Calculated properties

* MgCuSi2As4 [I-4]: r²SCAN real part of the dielectric function at 633 nm 8.5, dielectric loss factor ε″ at 633 nm wavelength 1.7
* Mn3Co4As [I4/mmm]: r²SCAN real part of the dielectric function at 633 nm 16, dielectric loss factor ε″ at 633 nm wavelength 12
* Co2Ir3 [R-3m]: r²SCAN real part of the dielectric function at 633 nm -26, dielectric loss factor ε″ at 633 nm wavelength 30
* tetragonal Y<sub>3</sub>ScRh<sub>4</sub> [P4/mmm, #123]: r²SCAN real part of the dielectric function at 633 nm -4.6, dielectric loss factor ε″ at 633 nm wavelength 9.4
* cubic ZrPtAgIn [F-43m, #216]: r²SCAN real part of the dielectric function at 633 nm 3.7, dielectric loss factor ε″ at 633 nm wavelength 16
* Y2Mg15Zn2 [R-3m]: r²SCAN real part of the dielectric function at 633 nm -21, dielectric loss factor ε″ at 633 nm wavelength 27
* Ni5Cu2Ga2 [C2/m]: r²SCAN real part of the dielectric function at 633 nm -8.8, dielectric loss factor ε″ at 633 nm wavelength 17
* orthorhombic Y<sub>3</sub>Cu<sub>4</sub>Zn<sub>4</sub> [Immm, #71]: r²SCAN real part of the dielectric function at 633 nm -11, dielectric loss factor ε″ at 633 nm wavelength 14
* hexagonal Y<sub>3</sub>IrGa<sub>3</sub>Ge<sub>2</sub> [P-62m, #189]: r²SCAN real part of the dielectric function at 633 nm 11, dielectric loss factor ε″ at 633 nm wavelength 28
* tetragonal Cu<sub>5</sub>SnP [P4/mmm, #123]: r²SCAN real part of the dielectric function at 633 nm 2.1, dielectric loss factor ε″ at 633 nm wavelength 12
* orthorhombic In<sub>5</sub>Ga [Cmmm, #65]: r²SCAN real part of the dielectric function at 633 nm -43, dielectric loss factor ε″ at 633 nm wavelength 20
* orthorhombic TiVB<sub>3</sub> [Cmcm, #63]: r²SCAN real part of the dielectric function at 633 nm 2.4, dielectric loss factor ε″ at 633 nm wavelength 22